First-principles data

[DFT (r2SCAN)] In3PtY4 in P4/mmm, no. 123: elastic shear modulus = 27.5 GPa, modulus of elasticity = 73.1 GPa, Poisson's ratio = 0.33, density = 7.37 g/cm3, K = 70.1 GPa, AU = 1.9